{"compound": "Fe1 Ge1 Ir1 Mo1", "space_group": "F-43m, no. 216", "method": "OFR2", "remark": "not the ground state", "unit cell volume [Å³]": 218.7, "number of atoms in the cell": 16}
{"compound": "Mg1 Rh1 Sb1", "space_group": "F-43m, no. 216", "method": "r2SCAN meta-GGA", "unit cell volume [Å³]": 238.4, "number of formula units Z": 4}
{"compound": "Hf2 N3 Nb1", "space_group": "P6_3/mmc, no. 194", "method": "r2SCAN meta-GGA", "unit cell volume [Å³]": 135.4, "number of formula units Z": 2}
{"compound": "Al6 Cu1 Pt1 Ru4", "space_group": "C2/m, no. 12", "method": "r2SCAN-L", "unit cell volume (Z = 2) [Å³]": 322.1, "volume per atom [Å³]": 13.42}
{"compound": "Al1 Ga1 Ge2 Se2", "space_group": "R3m, no. 160", "method": "r2SCAN+rVV10", "unit cell volume (hexagonal axes) [Å³]": 434.3, "number of formula units Z": 3}
{"compound": "Bi2 O2 Te1", "space_group": "I4/mmm, no. 139", "method": "PET-OMat-S (machine-learned potential)", "unit cell volume [Å³]": 207.7, "number of formula units Z": 2, "volume per atom [Å³]": 20.77}
{"compound": "Cs2AuAsI6", "space_group": "Fm-3m", "method": "PET-MAD-S 1.6 (machine-learned potential)", "unit cell volume (Z = 4) [Å³]": 1592, "volume per atom [Å³]": 39.80}
{"compound": "Ir1 Nb4 Ru5", "space_group": "P-1, no. 2", "method": "r2SCAN meta-GGA", "unit cell volume (Z = 1) [Å³]": 154.4}
{"compound": "As4 Ca2 In2 Sr1", "space_group": "C2/m, no. 12", "method": "r2SCAN meta-GGA", "unit cell volume [Å³]": 525.0, "number of formula units Z": 2}
{"compound": "Y2ThTe3", "space_group": "Immm", "method": "r2SCAN+rVV10", "unit cell volume [Å³]": 356.4, "number of atoms in the cell": 12}
{"compound": "Ta2W2Ru", "space_group": "C2/m", "method": "r2SCAN meta-GGA", "unit cell volume (Z = 2) [Å³]": 161.8}
{"compound": "Ga3 Rh1 Sc3 Si2", "space_group": "P-62m, no. 189", "method": "r2SCAN meta-GGA", "unit cell volume (Z = 1) [Å³]": 150.8, "volume per atom [Å³]": 16.76}
{"compound": "Ag2 Au3 Zn1", "space_group": "Cmmm, no. 65", "method": "PET-MAD-S 1.6 (machine-learned potential)", "unit cell volume [Å³]": 409.1, "number of formula units Z": 4}
{"compound": "TaW2MoC4", "space_group": "Pmm2", "method": "DFT (PBE)", "unit cell volume (8 atoms) [Å³]": 86.14, "volume per atom [Å³]": 10.77}
{"compound": "Cs2 F6 Li3 Na1", "space_group": "C2, no. 5", "method": "DFT (PBEsol)", "unit cell volume (Z = 2) [Å³]": 345.8}
{"compound": "Heusler TiRu2Al", "space_group": "Fm-3m, no. 225", "method": "r2SCAN+SOC", "unit cell volume (16 atoms) [Å³]": 221.7, "volume per atom [Å³]": 13.86}
{"compound": "Fe1 Sb1 V1", "space_group": "F-43m, no. 216", "method": "MACE-MPA-0+D3(BJ) (machine-learned potential)", "unit cell volume (12 atoms) [Å³]": 188.0}
{"compound": "TbVO4", "space_group": "I41/amd", "method": "vdW-DF2", "unit cell volume [Å³]": 344.4, "number of formula units Z": 4}
{"compound": "Al2 K1 Na1 Po3 Te1", "space_group": "C2, no. 5", "method": "r2SCAN+SOC", "unit cell volume [Å³]": 532.0, "number of formula units Z": 2}
{"compound": "ordered Sc0.5In0.5N", "space_group": "P4/mmm, no. 123", "method": "DFT (PBEsol)", "unit cell volume (4 atoms) [Å³]": 47.76}
{"compound": "Fe1 Ge1 Sc1", "space_group": "I4/mmm, no. 139", "method": "r2SCAN meta-GGA", "unit cell volume [Å³]": 198.4, "number of atoms in the cell": 12, "volume per atom [Å³]": 16.53}
{"compound": "As3 Ge2 Mg2 Sb1", "space_group": "C2, no. 5", "method": "r2SCAN meta-GGA", "unit cell volume [Å³]": 419.2, "number of formula units Z": 2, "volume per atom [Å³]": 26.20}
{"compound": "Al1 As1 Ga1 N1", "space_group": "Pmm2, no. 25", "method": "PBE+D3(BJ)", "unit cell volume [Å³]": 64.72, "number of formula units Z": 1}
{"compound": "Cu1 O3 Ti1", "space_group": "P-1, no. 2", "method": "r2SCAN+U", "unit cell volume [Å³]": 105.1, "number of formula units Z": 2}